rhombohedral lithium aluminum disulfide (LiAlS2) (R-3m, #166)
functional: PET-OMat-S (machine-learned potential)
average volume per atom: 19.7 Å³/atom

orthorhombic ZrTa3Si2 (Fmm2, #42)
functional: r²SCAN
bulk modulus K: 200 GPa

Zn5Se4S (R3m), S on Zn's site, site 3a at 0 0 0.6
functional: DD-RSH-CAM
(1−/2−) defect level above the top of the valence band: 2.14 eV
(1−/2−) defect level below the bottom of the conduction band: 0.94 eV

Cu2CdSiTe2S2 (C2)
functional: r²SCAN
remark: signs depend on the cell's orientation
d14 coefficient: 1.0 pC/N
d16 coefficient: 3.2 pC/N
d21 coefficient: 2.1 pC/N
d22 coefficient: 1.4 pC/N
d23 coefficient: -2.3 pC/N
d25 coefficient: 0.1 pC/N

tetragonal NaTa7Nb2C9 (P4/mmm, #123)
functional: r²SCAN
G: 128 GPa
tensile modulus: 319 GPa

chalcostibite-type copper antimony diselenide
functional: r2SCAN+rVV10 and r2SCAN
Fröhlich coupling constant α for electrons: 0.603
electron polaron stabilization energy: 9.0 meV
polaron effective mass m*_p (electron): 0.53 m0
hole Fröhlich coupling constant: 1.04
hole-polaron binding energy E_b: 16 meV
hole polaron effective mass: 1.5 m0

PtCrHfO6 (P42nm)
functional: r²SCAN
bulk/shear modulus ratio: 2.57
speed of longitudinal sound waves: 6.48 km s⁻¹
transverse elastic wave velocity v_t: 3.28 km s⁻¹
Debye velocity: 3.67 km s⁻¹
Debye temperature T_D: 492 K
κ_ph,min: 1.5 W/m-K

AuSCl5 (P21/c)
functional: r2SCAN+rVV10 shifted to the HSE06 gap
b-axis refractive index at 589 nm: 2.08
n(589 nm) at 40° from c: 2.25
refractive index at 589 nm for light polarized at 14° to a: 2.54

tetragonal ZrP2S6 (P42/m, #84), P 2p, reference: CoP, in space group 62
functional: r²SCAN
VBM-referenced binding energy (BE): 130.52 eV
BE shift: 1.02 eV
core-level shift excluding final-state screening: 0.01 eV
core-hole screening contribution to the binding energy shift: 1.01 eV

monoclinic BaSr3Zr4O12 (Pm, #6)
functional: r²SCAN
P_s: 3.0 μC/cm2
upper limit of the energy barrier to polarisation reversal: 11.5 meV per atom
upper bound to the double-well depth of the polar distortion: 11.5 meV per atom
upper bound on the theoretical polarization switching field: 66.9 MV/cm
nonpolar reference energy per atom above the polar state: 11.5 meV per atom

monoclinic C10H2Cl2O2S2 (P21/c, #14), pressurized to 6 GPa
functional: r2SCAN+D3(BJ)
lowest q = 0 optical phonon frequency ν_opt (minus sign if imaginary): 11.60 1/cm

hexagonal Hf3IrAl3Ge2 (P-62m, #189)
functional: r²SCAN
total magnetic moment per atom: 0.08 Bohr magnetons per atom

cubic Ba3Pt4Sn4 (I-43m, #217)
functional: r²SCAN
bulk modulus K: 74 GPa

tetragonal Mg2AlSi2 (P4/mbm, #127)
functional: r²SCAN
unscreened intraband plasma energy: 6.01 eV
lowest bare plasma energy over all polarisations: 5.69 eV
position of the lowest plasmon resonance: 1.80 eV
width Δ(ħω) of the transparency band above the plasmon: 0.00 eV
solar-weighted absorptance of an optically thick sample: 36 %
luminous transmittance of a 10 nm thick film: 10 %

orthorhombic Th3Ni4Si4 (Immm, #71)
functional: r²SCAN
unscreened intraband plasma energy: 3.18 eV
lowest bare plasma energy over all polarisations: 2.95 eV
position of the lowest plasmon resonance: 15.82 eV
solar-weighted absorptance of an optically thick sample: 47 %
luminous transmittance of a 10 nm thick film: 27 %
width of the energy range where the principal components of Re ε differ in sign: 0.00 eV

monoclinic Rb3HgNp3S8 (C2/m, #12)
functional: r2SCAN+rVV10
mean Bader charge on rubidium atoms: 0.82 e
mean Bader charge on mercury atoms: 0.58 e
mean Bader charge on neptunium atoms: 2.00 e
mean Bader charge on sulfur atoms: -1.13 e